Calculated properties

1. CdMgTeS [P3m1]: r2SCAN+rVV10, harmonic ratio of the lowest phonon gap's upper edge to its lower (1 if there is no gap) by r2SCAN 1, zero-point energy by r2SCAN 30.1 meV per atom, vibrational entropy at 298 K by r2SCAN 148.8 J/(mol K)
2. CoMn2B2 [P4/mbm]: r2SCAN, harmonic ratio of the lowest phonon gap's upper edge to its lower (1 if there is no gap) by r2SCAN 1.51, zero-point energy by r2SCAN 67.9 meV per atom, vibrational entropy at 298 K by r2SCAN 84.5 J/(mol K), harmonic heat capacity per volume at 298 K by r2SCAN 3.485 MJ/(m³·K)
3. Ag2ZnSiO4 [Pc]: r2SCAN, harmonic ratio of the lowest phonon gap's upper edge to its lower (1 if there is no gap) by r2SCAN 1.02, zero-point energy by r2SCAN 64.1 meV per atom, vibrational entropy at 298 K by r2SCAN 212.8 J/(mol K)
4. GaY5S4 [I4/m], element: Y: r2SCAN, harmonic ratio of the lowest phonon gap's upper edge to its lower (1 if there is no gap) by r2SCAN 1.09, zero-point energy by r2SCAN 34.6 meV per atom, vibrational entropy at 298 K by r2SCAN 306 J/(mol K), mean frequency of Y's vibrations by r2SCAN 139 cm⁻¹, mean force constant of Y by r2SCAN 114 N/m, root-mean-square displacement of Y along one axis at 0 K by r2SCAN 0.0391 Å